| compound | space group | theory | result |
|---|---|---|---|
| In3GaSe3S | R3m, #160 | rVV10 | conventional cell volume (hexagonal axes) 685.0 Å³; number of formula units Z 3 |
| Li2ZnSnS4 | I-42m | LDA | conventional cell volume (16 atoms) 321.8 Å³ |
| AlCu | R-3m | PBEsol | conventional cell volume (hexagonal axes) 79.93 Å³; number of atoms in the cell 6 |
| SiC | P63/mmc | GFN1-xTB (tight binding) | conventional cell volume (Z = 2) 38.25 Å³ |
| WMo2 | Fmmm, #69 | MACE-MPA-0 (machine-learned potential) | conventional cell volume (Z = 4) 189.6 Å³ |
| Cd4SSe2Te | I-42m | r2SCAN | conventional cell volume 470.1 Å³; number of formula units Z 2 |
| Cu7Fe | I4/mmm, #139 | EAM (force field) | conventional cell volume (16 atoms) 189.5 Å³; volume per atom 11.84 Å³ |
| CeCo2SnGe | I4mm, #107 | PET-OMat-S (machine-learned potential) | conventional cell volume (10 atoms) 183.3 Å³ |
| V5Rh6Ga | Immm | r2SCAN | conventional cell volume 325.0 Å³; number of atoms in the cell 24 |
| ZrMo2N3 | Immm, #71 | PET-OMat-S (machine-learned potential) | conventional cell volume 131.8 Å³; number of atoms in the cell 12 |
| Ba2Pt3CuSn4 | P-4m2, #115 | HSE06 | conventional cell volume 240.1 Å³; number of atoms in the cell 10 |
| KRbAuBr3Cl | Pm, #6 | PBEsol | conventional cell volume 235.3 Å³; number of formula units Z 1 |
| Ga3PAs2 | I-4m2, #119 | PW91 | conventional cell volume 275.7 Å³; number of atoms in the cell 12 |
| scheelite-type RbO4I | - | r2SCAN | conventional cell volume 454.6 Å³; number of formula units Z 4 |
| YMg2Be3Si3 | P-6m2, #187 | r2SCAN | conventional cell volume (Z = 1) 144.8 Å³; volume per atom 16.09 Å³ |
| GaTeCl | Pnnm, #58 | r²SCAN+D3(BJ) | conventional cell volume 345.1 Å³; number of formula units Z 4 |